Crystal  Symmetry  Theory  Cell volume [Å³]  Number of formula units Z
Ag4Ga4TeSSe6  P1  r²SCAN  409.9  1